formula  symmetry  system  method  remark  result
delafossite AgScO₂  -  Sc vacancy  r²SCAN with HSE06 band edges  further charges may be stable  ε(−3/−2) − Ev 0.95 eV; Ec − ε(−3/−2) 2.56 eV
SrY₅P₂S₄  P3̄m1  -  DFT-r2SCAN  -  reflectance difference between polarizations at 633 nm 14 points; imaginary part of the interband dielectric function averaged over 800–2500 nm 9.7; volume-normalized absorption cross-section of a small spherical particle in water, averaged over λ = 700–1350 nm 33.8 μm² per μm³; volume-normalized absorption cross-section of a small spherical particle in water, averaged over λ = 400–700 nm 11.3 μm² per μm³
1L-MoTeS/1L-ZrNCl  -  -  r²SCAN+rVV10  -  binding energy between the layers 14.6 meV/Å²; vertical distance between the layers 3.34 angstrom; interface dipole energy 0.101 eV
Na₅Ho₄Si₄O₁₆F  I4̄  300 K  DFT-r2SCAN  -  κph ∥ a 1.6 W m⁻¹ K⁻¹; lattice thermal conductivity along the b axis 1.6 W m⁻¹ K⁻¹; lattice thermal conductivity κl in the c direction 2.2 W m⁻¹ K⁻¹
TaFeCo  Imma  -  DFT-r2SCAN  -  total magnetic moment per atom 1.05 Bohr magnetons per atom
BaCaCuGa  R3m  -  PET-OMat-S (machine-learned potential)  -  formation energy per atom -0.23 eV/atom
Ag2NpBr5  P1  -  r²SCAN+rVV10  -  formation energy per atom -1.11 eV/atom
Ge₃Si₂C  P3m1  +0.5% equibiaxial strain in (101̄0)  DFT-r2SCAN  -  frequency of the lowest Γ-point optical mode (negative values denote imaginary frequencies) 77.50 cm-1
ordered Mg₀.₈Zn₀.₂Se  R3m  -  r²SCAN+rVV10  -  incompressibility 54 GPa
PtNi₅  P4/mmm  -  WC  -  theoretical energy band gap 0.00 eV
Mg2CdZnS4  I-42m  -  DFT-r2SCAN  signs depend on the cell's orientation  Pockels coefficient r63 1.37 pm/V; Pockels coefficient r41 1.18 pm/V
Ca₆SnS₈  Fm3̄m  -  DFT-HSE06  -  theoretical energy band gap 2.23 eV